Computed values

Within PBEsol, Li2PdAl [F-43m] is found to have a volume of the unit cell of 219.8 Å³, a number of atoms in the cell of 16 and a volume per atom of 13.74 Å³. CdMg4S4Se [No. 119] was studied in r2SCAN+D4, where its volume of the unit cell equals 473.0 Å³, its number of formula units Z equals 2 and its volume per atom equals 23.65 Å³. Within MEAM (force field), Co [No. 227] is found to have a volume of the unit cell of 275.7 Å³, a number of atoms in the cell of 24 and a volume per atom of 11.49 Å³. Within r²SCAN, MgTiTeO6 [No. 102] is found to have a volume of the unit cell (Z = 2) of 194.4 Å³. ZrSn3S8 [No. 166] was studied in PBE, where its volume of the unit cell (hexagonal axes, 36 atoms) equals 880.0 Å³. Ru4GeSi3 [No. 146] was studied in r²SCAN, where its volume of the unit cell (hexagonal axes) equals 321.0 Å³ and its number of atoms in the cell equals 24. Within SevenNet-0 (machine-learned potential), SnGeCO [No. 160] is found to have a volume of the unit cell (hexagonal axes) of 186.0 Å³, a number of formula units Z of 3 and a volume per atom of 15.50 Å³. Within GFN1-xTB (tight binding), V2CN [No. 123] is found to have a volume of the unit cell of 34.05 Å³ and a number of formula units Z of 1. Within PBEsol, Os3Si [No. 225] is found to have a volume of the unit cell of 219.3 Å³, a number of atoms in the cell of 16 and a volume per atom of 13.70 Å³. Ir6Ge [No. 26] was studied in r²SCAN, where its volume of the unit cell (70 atoms) equals 1035 Å³. Cs2S5 [No. 12] was studied in PBEsol, where its volume of the unit cell equals 402.4 Å³ and its number of atoms in the cell equals 14. Pd2Al [P63/mmc] was studied in PET-MAD-S 1.6 (machine-learned potential), where its volume of the unit cell equals 86.92 Å³ and its number of formula units Z equals 2.